Computed values

Task: estimate the HSE result for a carbon dopant on a phosphorus site in B1 LaP (remark: further charges may be stable).
Answer: E(+3/+2) - E_VBM 0.13 eV, E_CBM - E(+3/+2) 0.00 eV, E(+2/+1) - E_VBM 0.13 eV, E_CBM - E(+2/+1) 0.00 eV, E(+1/0) - E_VBM 0.13 eV and E_CBM - E(+1/0) 0.00 eV